{"formula": "β-Ga₂O₃", "sg": "C2/m", "case": "C_{O}, site 4i at 0.5 0 0.76", "xc": "r²SCAN with HSE06 band edges", "remark": "further charges may be stable", "zero-phonon line energy E_ZPL for capture of an electron by the defect with charge +1 [eV]": 2.24, "reorganization energy for electron capture by the q = +1 defect [eV]": 1.38, "mean phonon energy Eph for capture of an electron by the +1 charge state [meV]": 77, "S (Huang–Rhys, lower bound) for e⁻ capture at q = +1": 17.8, "classical activation energy for non-radiative electron capture by a centre of charge +1 [eV]": 0.13, "PL peak position for radiative electron capture by the +1 charge state [eV]": 0.86}
{"formula": "TbSF", "sg": "P4/nmm", "case": "V_{S}", "xc": "r²SCAN with HSE06 band edges", "remark": "further charges may be stable", "0–0 transition energy for hole capture starting from charge state +1 [eV]": 1.97, "structural relaxation energy after a defect of charge +1 captures a hole [eV]": 0.82, "mean phonon energy of the q → q + 1 hole-capture transition with q = +1 [meV]": 26, "lower bound to the Huang-Rhys S factor for hole capture at a centre in charge state +1": 31.4, "classical activation barrier to radiationless hole capture at a centre of charge +1 [eV]": 0.41, "PL peak position for radiative hole capture by the +1 charge state [eV]": 1.15}
{"formula": "TaI₂Cl₃", "sg": "P-1", "case": "Mo_{Ta}", "xc": "r²SCAN+rVV10 with HSE06 band edges", "0–0 transition energy for hole capture starting from charge state -1 [eV]": 1.56, "structural relaxation energy after a defect of charge -1 captures a hole [eV]": 0.26, "mean phonon energy of the q → q + 1 hole-capture transition with q = -1 [meV]": 28, "lower bound to the Huang-Rhys S factor for hole capture at a centre in charge state -1": 9.1, "classical activation barrier to radiationless hole capture at a centre of charge -1 [eV]": 1.66, "PL peak position for radiative hole capture by the -1 charge state [eV]": 1.30}
{"formula": "AgRb₂As₃Se₆", "sg": "P2₁/c", "case": "Seᵢ", "xc": "r²SCAN+rVV10 with HSE06 band edges", "remark": "further charges may be stable", "0–0 transition energy for hole capture starting from charge state -2 [eV]": 1.29, "structural relaxation energy after a defect of charge -2 captures a hole [eV]": 0.41, "mean phonon energy of the q → q + 1 hole-capture transition with q = -2 [meV]": 11, "lower bound to the Huang-Rhys S factor for hole capture at a centre in charge state -2": 39.1, "classical activation barrier to radiationless hole capture at a centre of charge -2 [eV]": 0.47, "PL peak position for radiative hole capture by the -2 charge state [eV]": 0.88}